DFT results

Calculations on IrCoRhAl₄ in #38 with hybrid DFT (HSE06) yield a unit-cell volume of 195.8 Å³ and a number of formula units Z of 2. Calculations on rock-salt lutetium monotelluride in #225 with PET-OMat-S (machine-learned potential) yield a cell volume V of 220.7 Å³, a number of atoms in the cell of 8 and a volume per atom of 27.59 Å³. With DFT (r2SCAN), we obtain for LiY₂MgZrN₄ in #160 a volume of the unit cell (hexagonal axes, Z = 3) of 336.4 Å³. With revPBE+D3(BJ), we obtain for AuAl in #221 a cell volume V (2 atoms) of 30.92 Å³.